Calculated properties

Fe2RhAu [I4/mmm] by r²SCAN + SOC → orbital moments (spins along c, Au) 0.050 μB, orbital moments (spins along a, Au) 0.049 μB
EuMgNiH4 [P213] by r²SCAN + SOC → orbital moments (spins along a, Eu) -0.056 μB, orbital moments (spins along a, Ni) 0.002 μB
CrVSe3 [R-3] by r²SCAN + SOC → orbital moments (spins along a, V) -0.034 μB
TiFe2B4 [Immm] by r²SCAN + SOC → orbital moments (spins along a, Ti) 0.006 μB
GaVSe3 [P21/m] by r²SCAN + SOC → orbital moments (spins along b, V) -0.018 μB
MgV2Rh3 [P4/mmm] by r²SCAN + SOC → orbital moments (spins along c, V) 0.008 μB, orbital moments (spins along a, V) -0.001 μB
Nb2MnIr5 [Amm2] by r²SCAN + SOC → orbital moments (spins along c, Mn) 0.087 μB, orbital moments (spins along a, Mn) 0.053 μB
Li2CuO2 [Immm] by r²SCAN + SOC → orbital moments (spins along a, Cu) 0.021 μB, orbital moments (spins along c, Cu) 0.021 μB
CaSnVF6 [P-31c] by r²SCAN + SOC → orbital moments (spins along c, V) -0.028 μB, orbital moments (spins along [1 −1 0], V) -0.028 μB
Hf2Fe [I4/mcm] by r²SCAN + SOC → orbital moments (spins along c, Fe) 0.023 μB
Nb2Fe3Si [P63/mmc] by r²SCAN + SOC → orbital moments (spins along a, Nb) -0.002 μB
VSe2 [R3m] by r²SCAN + SOC → orbital moments (spins along c, V) -0.009 μB, orbital moments (spins along a, V) 0.004 μB